Formula; Space group; System; Functional; Result
RhPtSi2; P21/m; (011) surface, sites: 2; RPA, on RPBE's structures; "RPA adsorption energy of H -0.68 eV; E_ads^RPA(CO) -0.62 eV; RPA relative adsorption energy E_ad(H) − E_ad(CO) -0.06 eV"
Ba2PdCu; No. 160; (0001) surface; RPA, on RPBE's structures; RPA adsorption energy of H -0.51 eV